Calculations on monoclinic GeSe3 (P21/m, no. 11) with DFT (LDA) yield a cell volume V (8 atoms) of 185.3 Å³.

With r2SCAN+rVV10, we obtain for rhombohedral ZrP2Se6 (R3, no. 146) a volume of the conventional unit cell (hexagonal axes) of 733.0 Å³ and a number of atoms in the cell of 27.

Calculations on monoclinic YTiNbO6 (yttrium titanium niobium oxide) (P21/c, no. 14) with DFT (r2SCAN) yield a cell volume V of 422.6 Å³ and a number of atoms in the cell of 36.

With PET-OMat-S (machine-learned potential), we obtain for monoclinic Sc5Ga3N8 (scandium gallium nitride) (P2/m, no. 10) a unit cell volume of 174.9 Å³, a number of atoms in the cell of 16 and a volume per atom of 10.93 Å³.

Calculations on La4PSeS2 (I-4m2) with SevenNet-l3i5 (machine-learned potential) yield a volume of the unit cell of 428.5 Å³ and a number of atoms in the cell of 16.

Calculations on YNi3Al2 (P6/mmm) with DFT-PBE yield a unit-cell volume (18 atoms) of 271.8 Å³.

With DFT-PBE, we obtain for rhombohedral BiAlO3 (R3c) a volume of the unit cell (hexagonal axes, 30 atoms) of 342.7 Å³.

With DFT (r2SCAN), we obtain for tetragonal ZrNi2P2 (zirconium nickel phosphide) (I4/mmm, no. 139) a unit cell volume (10 atoms) of 128.7 Å³.

With hybrid DFT (HSE06), we obtain for monoclinic Ba2LaBiO6 (barium lanthanum bismuth oxide) (P21/c, no. 14) a unit cell volume of 337.4 Å³, a number of atoms in the cell of 20 and a volume per atom of 16.87 Å³.

With r2SCANh, we obtain for Ga2Te3 (Cc) a cell volume V of 639.4 Å³, a number of atoms in the cell of 20 and a volume per atom of 31.97 Å³.

With MEAM (force field), we obtain for Ag7Cu2 (P-1) a unit cell volume (9 atoms) of 141.2 Å³.

With DFT (LDA), we obtain for Fe2SeTe (P4mm) a cell volume V of 74.22 Å³ and a number of atoms in the cell of 4.

Calculations on orthorhombic Sc2Au4Zn5 intermetallic (Fmmm, no. 69) with DFT (r2SCAN) yield a conventional cell volume of 782.8 Å³ and a number of atoms in the cell of 44.

Calculations on rhombohedral Sr3Bi2Se6 (strontium bismuth selenide) (R-3m, no. 166) with r2SCAN+D3(BJ)-ATM yield a unit cell volume (hexagonal axes, Z = 3) of 985.9 Å³.

With DFT (LDA), we obtain for tetragonal ZrInSe (zirconium indium selenide) (P4/nmm, no. 129) a volume of the unit cell of 124.0 Å³ and a number of formula units Z of 2.

Calculations on rhombohedral Pb5SeTe4 (R-3m, no. 166) with DFT (r2SCAN) yield a volume of the conventional unit cell (hexagonal axes) of 1012 Å³ and a number of formula units Z of 3.

With r2SCAN+rVV10, we obtain for hexagonal NaSrP (sodium strontium phosphide) (P-62m, no. 189) a volume of the unit cell of 225.0 Å³ and a number of atoms in the cell of 9.

With r2SCAN+rVV10, we obtain for FrCuCl3 (C2/c) a unit-cell volume (Z = 4) of 544.8 Å³.

With DFT (r2SCAN), we obtain for monoclinic Mg4AgIn7 intermetallic (C2/m, no. 12) a unit-cell volume (Z = 2) of 549.8 Å³ and a volume per atom of 22.91 Å³.

Calculations on rhombohedral Tl3TeO6 (R3, no. 146) with DFT (r2SCAN) yield a conventional cell volume (hexagonal axes, 60 atoms) of 978.6 Å³.

Calculations on trigonal TiTaAlC (titanium tantalum aluminum carbide) (P-3m1, no. 164) with DFT-PBEsol yield a cell volume (Z = 2) of 111.0 Å³ and a volume per atom of 13.88 Å³.

With DFT-PBEsol, we obtain for tetragonal RbSi2P3 (P-4m2, no. 115) a cell volume of 129.9 Å³ and a number of formula units Z of 1.

With PET-MAD-S 1.6 (machine-learned potential), we obtain for rhombohedral BaMg2Ag2Ga2 intermetallic (R-3m, no. 166) a volume of the unit cell (hexagonal axes, 21 atoms) of 484.4 Å³ and a volume per atom of 23.07 Å³.

With DFT-PBEsol, we obtain for Rb2SBr4 (I4/mmm) a conventional cell volume of 510.0 Å³ and a number of formula units Z of 2.